{"formula": "CaPtN", "sg": "P42/mmc", "xc": "r2SCAN", "unscreened plasma energy of free electrons [eV]": 4.96, "least unscreened plasma energy over polarisations [eV]": 0.95, "lowest plasmon [eV]": 12.77, "plasmonic quality −ε1/ε2 at 633 nm": 0.10, "sunlight absorbed by an opaque piece [%]": 46}
{"formula": "CoRu3As8", "sg": "P2/m", "xc": "r2SCAN", "unscreened plasma energy of free electrons [eV]": 1.24, "least unscreened plasma energy over polarisations [eV]": 0.55, "lowest plasmon [eV]": 21.56, "interband onset [eV]": 0.33, "sunlight absorbed by an opaque piece [%]": 55, "daylight through a 10 nm film [%]": 25}
{"formula": "CaPt5Sn2", "sg": "Immm", "xc": "r2SCAN", "unscreened plasma energy of free electrons [eV]": 3.77, "least unscreened plasma energy over polarisations [eV]": 2.78, "lowest plasmon [eV]": 12.67, "plasmonic quality −ε1/ε2 at 633 nm": 0.19, "sunlight absorbed by an opaque piece [%]": 39, "daylight through a 10 nm film [%]": 21}
{"formula": "Sc3HfP4", "sg": "Cmmm", "xc": "r2SCAN", "unscreened plasma energy of free electrons [eV]": 4.36, "lowest plasmon [eV]": 18.37, "sunlight absorbed by an opaque piece [%]": 58, "daylight through a 10 nm film [%]": 35, "width of hyperbolic range [eV]": 0.00, "mean interband ε2 from 800 to 2500 nm": 6.4}
{"formula": "Ag3Au8In2", "sg": "Cmmm", "xc": "r2SCAN", "unscreened plasma energy of free electrons [eV]": 6.28, "least unscreened plasma energy over polarisations [eV]": 6.01, "plasmonic quality −ε1/ε2 at 633 nm": 1.5, "sunlight absorbed by an opaque piece [%]": 22, "daylight through a 10 nm film [%]": 35, "width of hyperbolic range [eV]": 0.00}
{"formula": "Sc3Ir2Zn", "sg": "P4/mmm", "xc": "r2SCAN", "unscreened plasma energy of free electrons [eV]": 3.77, "least unscreened plasma energy over polarisations [eV]": 3.51, "lowest plasmon [eV]": 13.08, "plasmonic quality −ε1/ε2 at 633 nm": 0.38, "sunlight absorbed by an opaque piece [%]": 42, "daylight through a 10 nm film [%]": 35}
{"formula": "Zr3IrZn2", "sg": "P-3m1", "xc": "r2SCAN", "unscreened plasma energy of free electrons [eV]": 3.14, "lowest plasmon [eV]": 15.21, "plasmonic quality −ε1/ε2 at 633 nm": 0.10, "sunlight absorbed by an opaque piece [%]": 42, "daylight through a 10 nm film [%]": 23, "width of hyperbolic range [eV]": 0.00}
{"formula": "Y3Pt2Ag", "sg": "Cmmm", "xc": "r2SCAN", "unscreened plasma energy of free electrons [eV]": 5.44, "least unscreened plasma energy over polarisations [eV]": 4.79, "lowest plasmon [eV]": 12.07, "plasmonic quality −ε1/ε2 at 633 nm": 0.40, "sunlight absorbed by an opaque piece [%]": 39, "daylight through a 10 nm film [%]": 48}
{"formula": "β′-MgAg", "xc": "r2SCAN", "unscreened plasma energy of free electrons [eV]": 8.62, "lowest plasmon [eV]": 8.05, "plasmonic quality −ε1/ε2 at 633 nm": 0.47, "sunlight absorbed by an opaque piece [%]": 18, "daylight through a 10 nm film [%]": 19, "mean interband ε2 from 800 to 2500 nm": 10}
{"formula": "Ti3Rh3Ge2Si", "sg": "P-62m", "xc": "r2SCAN", "unscreened plasma energy of free electrons [eV]": 2.46, "least unscreened plasma energy over polarisations [eV]": 1.96, "lowest plasmon [eV]": 18.69, "sunlight absorbed by an opaque piece [%]": 46, "daylight through a 10 nm film [%]": 19, "width of hyperbolic range [eV]": 0.00}
{"formula": "Ti5TaOs4", "sg": "P4/mmm", "xc": "r2SCAN", "unscreened plasma energy of free electrons [eV]": 3.99, "least unscreened plasma energy over polarisations [eV]": 2.88, "lowest plasmon [eV]": 12.39, "sunlight absorbed by an opaque piece [%]": 45, "daylight through a 10 nm film [%]": 13, "width of hyperbolic range [eV]": 0.00}
{"formula": "Rh5PdZn6", "sg": "Cmmm", "xc": "r2SCAN", "unscreened plasma energy of free electrons [eV]": 6.12, "least unscreened plasma energy over polarisations [eV]": 5.86, "lowest plasmon [eV]": 19.19, "plasmonic quality −ε1/ε2 at 633 nm": 0.08, "sunlight absorbed by an opaque piece [%]": 37, "daylight through a 10 nm film [%]": 29}
{"formula": "SrRhAl4", "sg": "Pmma", "xc": "r2SCAN", "unscreened plasma energy of free electrons [eV]": 3.99, "least unscreened plasma energy over polarisations [eV]": 3.26, "lowest plasmon [eV]": 14.20, "sunlight absorbed by an opaque piece [%]": 46, "daylight through a 10 nm film [%]": 19, "width of hyperbolic range [eV]": 0.00}
{"formula": "Zr3Pd2Ga4", "sg": "C2/m", "xc": "r2SCAN", "unscreened plasma energy of free electrons [eV]": 2.92, "least unscreened plasma energy over polarisations [eV]": 2.39, "lowest plasmon [eV]": 15.73, "sunlight absorbed by an opaque piece [%]": 45, "daylight through a 10 nm film [%]": 25, "width of hyperbolic range [eV]": 0.00}
{"formula": "PdPtZn", "sg": "Pm", "xc": "r2SCAN", "unscreened plasma energy of free electrons [eV]": 5.74, "least unscreened plasma energy over polarisations [eV]": 4.81, "plasmonic quality −ε1/ε2 at 633 nm": 0.53, "sunlight absorbed by an opaque piece [%]": 33, "daylight through a 10 nm film [%]": 26, "width of hyperbolic range [eV]": 0.00}
{"formula": "Hf3GeP2", "sg": "Immm", "xc": "r2SCAN", "unscreened plasma energy of free electrons [eV]": 5.31, "least unscreened plasma energy over polarisations [eV]": 4.65, "lowest plasmon [eV]": 19.30, "sunlight absorbed by an opaque piece [%]": 46, "daylight through a 10 nm film [%]": 31, "width of hyperbolic range [eV]": 0.00}
{"formula": "In5Se", "sg": "C2/m", "xc": "r2SCAN", "unscreened plasma energy of free electrons [eV]": 5.25, "least unscreened plasma energy over polarisations [eV]": 4.46, "lowest plasmon [eV]": 11.98, "plasmonic quality −ε1/ε2 at 633 nm": 0.58, "sunlight absorbed by an opaque piece [%]": 28, "daylight through a 10 nm film [%]": 18}
{"formula": "ZrVAs", "sg": "I4/mmm", "xc": "r2SCAN", "unscreened plasma energy of free electrons [eV]": 3.47, "least unscreened plasma energy over polarisations [eV]": 3.07, "lowest plasmon [eV]": 19.40, "sunlight absorbed by an opaque piece [%]": 44, "daylight through a 10 nm film [%]": 19, "width of hyperbolic range [eV]": 0.00}
{"formula": "ZrAlSi", "sg": "Cmcm", "xc": "r2SCAN", "unscreened plasma energy of free electrons [eV]": 4.62, "least unscreened plasma energy over polarisations [eV]": 3.94, "lowest plasmon [eV]": 17.45, "sunlight absorbed by an opaque piece [%]": 43, "daylight through a 10 nm film [%]": 20, "width of hyperbolic range [eV]": 0.00}
{"formula": "H2Te", "sg": "P2_1/m", "xc": "r²SCAN+rVV10", "unscreened plasma energy of free electrons [eV]": 5.87, "least unscreened plasma energy over polarisations [eV]": 0.17, "lowest plasmon [eV]": 4.81, "interband onset [eV]": 0.34, "width of clear window above plasmon [eV]": 1.19, "plasmonic quality −ε1/ε2 at 633 nm": 5.9}
{"formula": "Ca3Rh2Pd2As4", "sg": "P-3m1", "xc": "r2SCAN", "unscreened plasma energy of free electrons [eV]": 4.57, "least unscreened plasma energy over polarisations [eV]": 0.66, "lowest plasmon [eV]": 14.99, "sunlight absorbed by an opaque piece [%]": 47, "daylight through a 10 nm film [%]": 40, "width of hyperbolic range [eV]": 0.08}
{"formula": "ScHfCS", "sg": "P-3m1", "xc": "r2SCAN", "unscreened plasma energy of free electrons [eV]": 3.13, "least unscreened plasma energy over polarisations [eV]": 0.75, "lowest plasmon [eV]": 20.16, "sunlight absorbed by an opaque piece [%]": 56, "daylight through a 10 nm film [%]": 42, "width of hyperbolic range [eV]": 0.50}
{"formula": "Sc5Cu2Bi", "sg": "I4/mcm", "xc": "r2SCAN", "unscreened plasma energy of free electrons [eV]": 1.92, "least unscreened plasma energy over polarisations [eV]": 1.64, "lowest plasmon [eV]": 13.58, "plasmonic quality −ε1/ε2 at 633 nm": 0.11, "sunlight absorbed by an opaque piece [%]": 48, "daylight through a 10 nm film [%]": 42}
{"formula": "ZrRuAl5", "sg": "P4/mmm", "xc": "r2SCAN", "unscreened plasma energy of free electrons [eV]": 5.12, "least unscreened plasma energy over polarisations [eV]": 4.81, "lowest plasmon [eV]": 17.07, "sunlight absorbed by an opaque piece [%]": 46, "daylight through a 10 nm film [%]": 29, "width of hyperbolic range [eV]": 0.00}
{"formula": "MgCoRh2C", "sg": "P4/mmm", "xc": "r2SCAN", "unscreened plasma energy of free electrons [eV]": 2.40, "lowest plasmon [eV]": 16.23, "plasmonic quality −ε1/ε2 at 633 nm": 0.22, "sunlight absorbed by an opaque piece [%]": 43, "daylight through a 10 nm film [%]": 22, "mean interband ε2 from 800 to 2500 nm": 34}
{"formula": "Rh3PdAl4", "sg": "P4/mmm", "xc": "r2SCAN", "unscreened plasma energy of free electrons [eV]": 4.77, "least unscreened plasma energy over polarisations [eV]": 4.40, "lowest plasmon [eV]": 19.82, "plasmonic quality −ε1/ε2 at 633 nm": 0.36, "sunlight absorbed by an opaque piece [%]": 41, "daylight through a 10 nm film [%]": 40}
{"formula": "NbVFe", "sg": "Imma", "xc": "r2SCAN", "unscreened plasma energy of free electrons [eV]": 3.78, "least unscreened plasma energy over polarisations [eV]": 3.67, "lowest plasmon [eV]": 9.93, "sunlight absorbed by an opaque piece [%]": 39, "daylight through a 10 nm film [%]": 12, "width of hyperbolic range [eV]": 0.00}
{"formula": "Zr2Ti2In", "sg": "I4/mmm", "xc": "r2SCAN", "unscreened plasma energy of free electrons [eV]": 3.81, "least unscreened plasma energy over polarisations [eV]": 3.30, "lowest plasmon [eV]": 15.89, "plasmonic quality −ε1/ε2 at 633 nm": 0.00, "sunlight absorbed by an opaque piece [%]": 41, "daylight through a 10 nm film [%]": 21}
{"formula": "ScHfCo2", "sg": "Fm-3m", "xc": "r2SCAN", "unscreened plasma energy of free electrons [eV]": 5.01, "lowest plasmon [eV]": 13.94, "sunlight absorbed by an opaque piece [%]": 51, "daylight through a 10 nm film [%]": 27, "mean interband ε2 from 800 to 2500 nm": 6.5}
{"formula": "BaSrGe3", "sg": "Cmcm", "xc": "r2SCAN", "unscreened plasma energy of free electrons [eV]": 3.27, "least unscreened plasma energy over polarisations [eV]": 2.09, "lowest plasmon [eV]": 11.80, "plasmonic quality −ε1/ε2 at 633 nm": 0.03, "sunlight absorbed by an opaque piece [%]": 55, "daylight through a 10 nm film [%]": 42}
{"formula": "Sc5Al2Bi", "sg": "I4/mcm", "xc": "r2SCAN", "unscreened plasma energy of free electrons [eV]": 1.88, "least unscreened plasma energy over polarisations [eV]": 1.82, "lowest plasmon [eV]": 14.17, "plasmonic quality −ε1/ε2 at 633 nm": 0.14, "sunlight absorbed by an opaque piece [%]": 47, "daylight through a 10 nm film [%]": 36}
{"formula": "Pd3Cu3B", "sg": "Fd-3m", "xc": "r2SCAN", "unscreened plasma energy of free electrons [eV]": 3.81, "plasmonic quality −ε1/ε2 at 633 nm": 0.15, "sunlight absorbed by an opaque piece [%]": 35, "daylight through a 10 nm film [%]": 22, "mean interband ε2 from 800 to 2500 nm": 51}